{"formula": "Na₂FeRhO₄", "sg": "P2/m, No. 10", "case": "gap: HSE06, wavelength: 193, thickness: 500", "xc": "r2SCAN+U with independent particles and HSE06's gap, at long wavelengths", "long-wave refractive index by independent particles": 2.18, "long-wave birefringence by independent particles": 0.294}
{"formula": "BaZnGaF₇", "sg": "P2₁/c, No. 14", "case": "gap: HSE06, wavelength: 589, thickness: 500", "xc": "r2SCAN with independent particles and HSE06's gap, at long wavelengths", "long-wave refractive index by independent particles": 1.505, "long-wave birefringence by independent particles": 0.012}